Computed values

Task: estimate the r²SCAN-L result for AuAl8 (I4/mmm) (+1.5% biaxial strain in the (100) plane, other dimensions held).
Answer: density of states within about 0.2 eV of the Fermi energy 0.335 states/eV per atom

Task: estimate the HSE06 result for Sc3FeGa3Sn2 (P-62m, No. 189).
Answer: density of states within about 0.2 eV of the Fermi energy 0.128 states/eV per atom

Task: estimate the rSCAN result for CuInSTe (R3m, No. 160).
Answer: density of states within about 0.2 eV of the Fermi energy 0.239 states/eV per atom

Q: What does r2SCAN give for VSb2 (I4/mcm) (-3% biaxial strain in the (110) plane, other dimensions held)?
A: The density of states within about 0.2 eV of the Fermi energy is 0.654 states/eV per atom, the E(ε) − E(0) is 32.26 meV/atom and the average of the two in-plane principal stresses (tension taken as positive) is -9.354 GPa.

Q: What does r²SCAN+D3(BJ)-ATM give for RhPtZnCd (Pmmm, No. 47)?
A: The density of states within about 0.2 eV of the Fermi energy is 0.256 states/eV per atom.

Task: estimate the HSE06 result for InGaAl2N3Sb (Pm, No. 6) (with the lattice vectors of InGaAl2N3As).
Answer: density of states within about 0.2 eV of the Fermi energy 0.148 states/eV per atom

Q: What does PBEsol give for W3In (P4/mmm, No. 123)?
A: The density of states within about 0.2 eV of the Fermi energy is 0.540 states/eV per atom, the polycrystalline shear modulus in the Voigt-Reuss-Hill approximation is 85.49 GPa, the Young's modulus (Voigt–Reuss–Hill average) is 225.6 GPa, the C11 is 280.8 GPa, the C12 is 206.3 GPa and the C13 is 163.8 GPa.

Q: What does LDA give for BaIrIn2 (Cmcm, No. 63) (under an applied pressure of 1 GPa)?
A: The density of states within about 0.2 eV of the Fermi energy is 0.429 states/eV per atom.

Q: What does rev-vdW-DF2 give for Ge3S2Se2Te2 (P3m1, No. 156)?
A: The density of states within about 0.2 eV of the Fermi energy is 0.501 states/eV per atom.

Q: What does PBEsol give for Ti2WAl3 (Cmmm, No. 65)?
A: The density of states within about 0.2 eV of the Fermi energy is 0.658 states/eV per atom.

Task: estimate the WC result for NiPd5 (P-62m).
Answer: density of states within about 0.2 eV of the Fermi energy 1.884 states/eV per atom, spin polarisation near the Fermi level -58.89 % and highest spin moment of any atom 0.979 μ_B

Q: What does PBEsol give for Au3AsTe4 (I-42m, No. 121) (with the lattice vectors of Cu3AsTe4)?
A: The density of states within about 0.2 eV of the Fermi energy is 0.287 states/eV per atom.

Task: estimate the r2SCAN result for CoCuIn (I4mm, No. 107) (under an applied pressure of 12 GPa).
Answer: density of states within about 0.2 eV of the Fermi energy 0.457 states/eV per atom and ⟨vF⟩ 4.108 10⁵ m/s

Task: estimate the PBEsol result for Ta2CN(11-20) surface (P3m1, No. 156) (6.5 Å thick film).
Answer: density of states within about 0.2 eV of the Fermi energy 0.420 states/eV per atom

Q: What does rVV10 give for Au2Ge3 (P63/mmc)?
A: The density of states within about 0.2 eV of the Fermi energy is 0.483 states/eV per atom.

Task: estimate the r2SCAN result for MgPt8(110) surface (I4/mmm, No. 139) (5.9 Å thick film).
Answer: density of states within about 0.2 eV of the Fermi energy 1.224 states/eV per atom

Task: estimate the PBEsol result for TiW6 (R-3m, No. 166).
Answer: density of states within about 0.2 eV of the Fermi energy 0.400 states/eV per atom, polycrystalline shear modulus in the Voigt-Reuss-Hill approximation 128.3 GPa, Young's modulus (Voigt–Reuss–Hill average) 335.6 GPa, C11 460.3 GPa, C12 204.7 GPa and C13 211.4 GPa

Task: estimate the HSE06 result for NbMo5 (Cmmm, No. 65).
Answer: density of states within about 0.2 eV of the Fermi energy 0.429 states/eV per atom, polycrystalline shear modulus in the Voigt-Reuss-Hill approximation 132.0 GPa, Young's modulus (Voigt–Reuss–Hill average) 340.6 GPa, ν (Hill average) 0.290, polycrystalline P-wave velocity 6.662 km/s and vt (polycrystal) 3.623 km/s

Task: estimate the rev-vdW-DF2 result for L12 Ag3Mg.
Answer: density of states within about 0.2 eV of the Fermi energy 0.291 states/eV per atom

Task: estimate the r²SCAN-L result for Ga4AsBi3 (I-42m, No. 121).
Answer: density of states within about 0.2 eV of the Fermi energy 0.041 states/eV per atom

Task: estimate the r²SCAN+SOC result for BaRh3Sn2 (P6/mmm).
Answer: density of states within about 0.2 eV of the Fermi energy 0.339 states/eV per atom

Task: estimate the HSE06 result for Ir2CuAl (P4mm).
Answer: density of states within about 0.2 eV of the Fermi energy 0.510 states/eV per atom and ⟨vF⟩ 4.646 10⁵ m/s

Q: What does r²SCAN+D3(BJ) give for P2Sb2S3 (R-3m, No. 166)?
A: The density of states within about 0.2 eV of the Fermi energy is 0.210 states/eV per atom.

Task: estimate the LDA result for the (100) surface of PtNi4Cu4 (I4/mmm) (15.2 Å film).
Answer: density of states within about 0.2 eV of the Fermi energy 1.250 states/eV per atom, spin polarisation near the Fermi level -29.27 % and highest spin moment of any atom 0.543 μ_B

Task: estimate the r2SCAN result for the (101) surface of AgCu5Zn4 (P4/mmm) (8.6 Å film) (remark: doubtful: the k-mesh, or the interpolation on it, may be too coarse).
Answer: density of states within about 0.2 eV of the Fermi energy 0.308 states/eV per atom

Task: estimate the SCAN+rVV10 result for Ti2NiAu (P4mm, No. 99) (-1.2% equibiaxial strain in (100)).
Answer: density of states within about 0.2 eV of the Fermi energy 0.762 states/eV per atom and ⟨vF⟩ 2.872 10⁵ m/s

Task: estimate the r²SCAN+rVV10 result for Sr2Pd3AgBi4 (P-4m2, No. 115).
Answer: density of states within about 0.2 eV of the Fermi energy 0.400 states/eV per atom

Task: estimate the MS-PBEl result for Pt2PdGe4 (R-3m, No. 166).
Answer: density of states within about 0.2 eV of the Fermi energy 0.333 states/eV per atom

Task: estimate the PBEsol result for MoAg4 (I4/mmm).
Answer: density of states within about 0.2 eV of the Fermi energy 0.426 states/eV per atom

Task: estimate the WC result for TiTaN (P4/nmm, No. 129).
Answer: density of states within about 0.2 eV of the Fermi energy 0.466 states/eV per atom

Q: What does r2SCAN give for YCu2Al3 (P6/mmm, No. 191)?
A: The density of states within about 0.2 eV of the Fermi energy is 0.234 states/eV per atom, the Drude plasma energy ħω_p averaged over directions is 4.494 eV, the ab-plane unscreened plasma frequency is 4.640 eV, the c-axis Drude plasma frequency is 4.185 eV, the product of resistivity and electron mean free path, averaged over directions is 18.25 10⁻¹⁶ Ω m² and the (ρλ)_ab is 16.63 10⁻¹⁶ Ω m².

Q: What does optB88-vdW give for ZrAg2 (I4/mmm, No. 139)?
A: The density of states within about 0.2 eV of the Fermi energy is 0.580 states/eV per atom and the ⟨vF⟩ is 2.412 10⁵ m/s.